formula, symmetry, system, observed, theory, remark, result
Co2GeSi, P21, -, -, r²SCAN, -, density 8.06 g cm⁻³; energy relative to competing phases 70 meV atom⁻¹; cohesive energy (E_coh) 4.72 eV/atom; electronic DOS g(EF) 0.19 per eV per atom
trigonal Pb₄NdSb₄, P3m1, -, -, r²SCAN+rVV10, 4f moments left out, net magnetization 0.00 μB per atom
hexagonal Bi₂FeHf₆, P6̄2m, -, -, r²SCAN, -, Fermi speed 3.19 10⁵ m/s
SrCu2TiSe4, Ama2, -, -, GGA-PBEsol, -, mean atomic volume 23.4 A^3/atom
hexagonal LiCs₂P, P6₃/mmc, -, -, r²SCAN+rVV10, -, net magnetization 0.00 μB per atom
monoclinic CrTlBr₃, C2/c, -, -, r²SCAN, -, net magnetization 0.00 μB per atom
NaCl-type BaSe, -, -, "smallest direct gap = 3.66 eV (NaCl structure, 2 K, at X)", GGA-PBEsol, -, calculated Eg^dir 2.004 eV
rhombohedral Sc₂Ni₃S₂, R3̄m, -, -, r²SCAN, -, ΔHf -0.86 eV/atom
tetragonal Ga₂BAs₂Sb, I4̄m2, -, -, r²SCAN, -, mean atomic volume 21.4 A^3/atom
orthorhombic FeTaB₄, Cmmm, -, -, r²SCAN, -, density 9.42 g cm⁻³; energy relative to competing phases 154 meV atom⁻¹; cohesive energy (E_coh) 6.57 eV/atom; electronic DOS g(EF) 0.29 per eV per atom
orthorhombic FeCaOSe, Cmc2₁, -, -, r²SCAN, -, maximum altermagnetic spin splitting 0.10 eV; avg. altermagnetic splitting ΔE_avg 0.008 eV; energy of the lowest non-altermagnetic order relative to the lowest altermagnetic order 1.4 meV per magnetic atom
BaSrPI, R3m, -, -, DD-RSH-CAM with spin-orbit coupling, -, "calculated smallest vertical gap relative to the band gap Eg, both from DD-RSH-CAM 0.03 eV"
monoclinic Br₂O₅, P2₁/c, -, -, r²SCAN+rVV10, -, density 3.62 g cm⁻³; cohesive energy (E_coh) 2.14 eV/atom
AlB2-type LuB2, P6/mmm, -, -, PET-OMAD-S (machine-learned potential), -, bulk elastic modulus 178 GPa
monoclinic Ta₄TiC₅, C2/m, -, -, r²SCAN+rVV10, -, density 12.70 g cm⁻³; energy relative to competing phases -15 meV atom⁻¹; cohesive energy (E_coh) 8.50 eV/atom; electronic DOS g(EF) 0.25 per eV per atom
Y2Al2GeSi, Amm2, "(010) surface, 8.0 Å film", -, GGA-PBE, doubtful, density of states within about 0.2 eV of the Fermi energy 0.486 states/eV per atom